Calculated properties

compound	space group	system	theory	remark	result	experiment
cubic Mg2Si (dimagnesium silicide)	#225	at the r2SCAN geometry	QSGW	-	computed minimum direct energy gap 2.65 eV	smallest direct gap 2.17 eV
rhombohedral Hf2TiSe6	#148	+3% biaxial strain parallel to (0001), zero out-of-plane strain	r²SCAN+D3(BJ)	-	⟨d_NN⟩ 2.621 Å; shortest Ti–neighbor distance in the first coordination shell 2.604 Å; distance from titanium to the furthest atom in its first coordination sphere 2.604 Å	-
Cs4Rb2AuO	Cm	-	r²SCAN	-	computed electronic band gap E_g with SOC included 0.00 eV	-
rhombohedral Ag2Nb4O11	#167	-	r²SCAN	-	Bader volume averaged over Ag sites 19.0 Å³; Bader volume averaged over Nb sites 8.7 Å³; Bader volume averaged over O sites 12.1 Å³	-
rhombohedral K2CaMnCl6	#148	-	HSE06	-	computed minimum direct energy gap 5.80 eV	-
cubic In7AlP8	#216	-	r²SCAN and r²SCAN+rVV10	signs depend on the cell's orientation	electro-optic coefficient r41 2.02 pm/V	-
tetragonal HfZr2NbSe8	#139	-	r²SCAN	-	crystal density 6.518 g/cm³; ⟨d_NN⟩ 2.799 Å; lattice parameter a 6.516 Å; unit-cell edge length c 13.03 Å; mean bond length between the Se site and its 4 nearest neighbours 2.821 Å	-
trigonal SrZnAsH	#156	-	HSE06	-	maximum phonon frequency at Γ (simulation cell) 1200 cm^-1	-